{"formula": "Hg2P2Se6", "sg": "C2/c", "xc": "r2SCAN+rVV10 shifted to the HSE06 gap", "static index of refraction (electronic only)": 2.91, "high-frequency dielectric constant ε∞": 8.44, "n(589 nm)": 3.39, "Δn(λ → ∞)": 0.456, "birefringence at 589 nm": 0.673, "threshold energy for direct absorption of 1 per micrometer [eV]": 2.05}
{"formula": "RbScVCl6", "sg": "P-31c", "xc": "r2SCAN+U+rVV10 shifted to the HSE06 gap", "static index of refraction (electronic only)": 1.70, "high-frequency dielectric constant ε∞": 2.89, "n(589 nm)": 1.73, "Δn(λ → ∞)": 0.028, "birefringence at 589 nm": 0.038, "V-number": 27}
{"formula": "C2H12B2N2", "sg": "P2_1/c", "xc": "r2SCAN+rVV10 shifted to the HSE06 gap", "static index of refraction (electronic only)": 1.62, "high-frequency dielectric constant ε∞": 2.63, "n(589 nm)": 1.64, "Δn(λ → ∞)": 0.028, "birefringence at 589 nm": 0.030, "V-number": 62}
{"formula": "Cu2FeIrO4", "sg": "P-3m1", "xc": "r2SCAN+U shifted to the HSE06 gap", "static index of refraction (electronic only)": 2.68, "high-frequency dielectric constant ε∞": 7.18, "n(589 nm)": 2.87, "Δn(λ → ∞)": 0.147, "birefringence at 589 nm": 0.228, "threshold energy for direct absorption of 1 per micrometer [eV]": 1.59}
{"formula": "PmBr2F", "sg": "R3m", "xc": "r2SCAN+rVV10 shifted to the HSE06 gap", "static index of refraction (electronic only)": 1.90, "high-frequency dielectric constant ε∞": 3.61, "n(589 nm)": 1.94, "Δn(λ → ∞)": 0.010, "birefringence at 589 nm": 0.011, "V-number": 32}
{"formula": "AgAuF6", "sg": "R-3", "xc": "r2SCAN shifted to the HSE06 gap", "static index of refraction (electronic only)": 2.99, "high-frequency dielectric constant ε∞": 8.93, "n(589 nm)": 2.42, "Δn(λ → ∞)": 0.101, "birefringence at 589 nm": 0.176, "threshold energy for direct absorption of 1 per micrometer [eV]": 1.73}
{"formula": "C3H8ON2", "sg": "Fdd2", "xc": "r2SCAN+rVV10 shifted to the HSE06 gap", "static index of refraction (electronic only)": 1.55, "high-frequency dielectric constant ε∞": 2.41, "n(589 nm)": 1.57, "Δn(λ → ∞)": 0.089, "birefringence at 589 nm": 0.092, "V-number": 54}
{"formula": "KGeClF2", "sg": "P2_1/m", "xc": "r2SCAN shifted to the HSE06 gap", "static index of refraction (electronic only)": 1.67, "high-frequency dielectric constant ε∞": 2.79, "n(589 nm)": 1.71, "Δn(λ → ∞)": 0.253, "birefringence at 589 nm": 0.298, "V-number": 23}
{"formula": "Ce2Ac2O7", "sg": "Fd-3m", "xc": "r2SCAN shifted to the HSE06 gap", "static index of refraction (electronic only)": 2.06, "high-frequency dielectric constant ε∞": 4.23, "n(589 nm)": 2.11, "V-number": 25, "threshold energy for direct absorption of 1 per micrometer [eV]": 4.24, "calculated absorption edge offset above Eg [eV]": 0.17}
{"formula": "LiEuNiF6", "sg": "P-31c", "xc": "r2SCAN+U shifted to the HSE06 gap", "static index of refraction (electronic only)": 1.52, "high-frequency dielectric constant ε∞": 2.31, "n(589 nm)": 1.54, "Δn(λ → ∞)": 0.024, "birefringence at 589 nm": 0.032, "V-number": 28}
{"formula": "Fr2NaNiF6", "sg": "I4/mmm", "xc": "r2SCAN+U shifted to the HSE06 gap", "static index of refraction (electronic only)": 1.60, "high-frequency dielectric constant ε∞": 2.57, "n(589 nm)": 1.63, "Δn(λ → ∞)": 0.063, "birefringence at 589 nm": 0.071, "V-number": 36}
{"formula": "MgCdTeSe", "sg": "R3m", "xc": "r2SCAN+rVV10 shifted to the HSE06 gap", "static index of refraction (electronic only)": 2.40, "high-frequency dielectric constant ε∞": 5.77, "n(589 nm)": 2.61, "Δn(λ → ∞)": 0.002, "birefringence at 589 nm": 0.005, "threshold energy for direct absorption of 1 per micrometer [eV]": 1.93}
{"formula": "CaY2Se4", "sg": "P2/m", "xc": "r2SCAN+rVV10 shifted to the HSE06 gap", "static index of refraction (electronic only)": 2.43, "high-frequency dielectric constant ε∞": 5.92, "n(589 nm)": 2.62, "Δn(λ → ∞)": 0.111, "birefringence at 589 nm": 0.164, "threshold energy for direct absorption of 1 per micrometer [eV]": 3.03}
{"formula": "NaOsO4", "sg": "I4_1/a", "xc": "r2SCAN shifted to the HSE06 gap", "static index of refraction (electronic only)": 2.13, "high-frequency dielectric constant ε∞": 4.53, "n(589 nm)": 2.09, "Δn(λ → ∞)": 0.025, "birefringence at 589 nm": 0.511, "threshold energy for direct absorption of 1 per micrometer [eV]": 2.02}
{"formula": "RbZnMoF6", "sg": "Imma", "xc": "r2SCAN+U shifted to the HSE06 gap", "static index of refraction (electronic only)": 1.50, "high-frequency dielectric constant ε∞": 2.26, "n(589 nm)": 1.52, "Δn(λ → ∞)": 0.019, "birefringence at 589 nm": 0.020, "V-number": 58}
{"formula": "thallium jarosite (TlFe3(SO4)2(OH)6)", "xc": "r2SCAN+U shifted to the HSE06 gap", "static index of refraction (electronic only)": 1.84, "high-frequency dielectric constant ε∞": 3.40, "n(589 nm)": 1.91, "Δn(λ → ∞)": 0.025, "birefringence at 589 nm": 0.033, "V-number": 14}
{"formula": "CrPaSe4", "sg": "C2/c", "xc": "r2SCAN shifted to the HSE06 gap", "static index of refraction (electronic only)": 3.58, "high-frequency dielectric constant ε∞": 12.9, "n(589 nm)": 4.30, "Δn(λ → ∞)": 0.192, "birefringence at 589 nm": 0.363, "threshold energy for direct absorption of 1 per micrometer [eV]": 1.30}
{"formula": "Rb3Nd2YO6", "sg": "C2/m", "xc": "r2SCAN shifted to the HSE06 gap", "static index of refraction (electronic only)": 1.85, "high-frequency dielectric constant ε∞": 3.41, "n(589 nm)": 1.88, "Δn(λ → ∞)": 0.074, "birefringence at 589 nm": 0.080, "V-number": 37}
{"formula": "UZr2S6", "sg": "P-31m", "xc": "r2SCAN+rVV10 shifted to the HSE06 gap", "static index of refraction (electronic only)": 2.69, "high-frequency dielectric constant ε∞": 7.24, "n(589 nm)": 3.38, "Δn(λ → ∞)": 0.613, "birefringence at 589 nm": 1.787, "threshold energy for direct absorption of 1 per micrometer [eV]": 1.96}
{"formula": "K2PbMnI6", "sg": "R-3", "xc": "r2SCAN+U+rVV10 shifted to the HSE06 gap", "static index of refraction (electronic only)": 2.13, "high-frequency dielectric constant ε∞": 4.54, "n(589 nm)": 2.27, "Δn(λ → ∞)": 0.028, "birefringence at 589 nm": 0.030, "V-number": 10}
{"formula": "YIrH6", "sg": "R-3m", "xc": "r2SCAN shifted to the HSE06 gap", "static index of refraction (electronic only)": 2.51, "high-frequency dielectric constant ε∞": 6.29, "n(589 nm)": 2.64, "Δn(λ → ∞)": 0.063, "birefringence at 589 nm": 0.078, "V-number": 16}
{"formula": "Na2MnAlS4", "sg": "I-4", "xc": "r2SCAN shifted to the HSE06 gap", "static index of refraction (electronic only)": 2.32, "high-frequency dielectric constant ε∞": 5.40, "n(589 nm)": 2.32, "Δn(λ → ∞)": 0.250, "birefringence at 589 nm": 0.702, "threshold energy for direct absorption of 1 per micrometer [eV]": 1.85}
{"formula": "RbNiIO6", "sg": "P312", "xc": "r2SCAN shifted to the HSE06 gap", "static index of refraction (electronic only)": 2.03, "high-frequency dielectric constant ε∞": 4.14, "n(589 nm)": 2.16, "Δn(λ → ∞)": 0.259, "birefringence at 589 nm": 0.340, "V-number": 10}
{"formula": "Fr2SiP2", "sg": "Ibam", "xc": "r2SCAN+rVV10 shifted to the HSE06 gap", "static index of refraction (electronic only)": 2.44, "high-frequency dielectric constant ε∞": 5.95, "n(589 nm)": 2.71, "Δn(λ → ∞)": 0.236, "birefringence at 589 nm": 0.310, "threshold energy for direct absorption of 1 per micrometer [eV]": 2.35}